With r²SCAN+rVV10 shifted to the HSE06 gap, we obtain for BaCeAgS3 (space group Cmcm) a n (E ∥ a, λ = 589 nm) of 2.33, a n_b(589 nm) of 2.26 and a refractive index n_c at 589 nm of 2.30.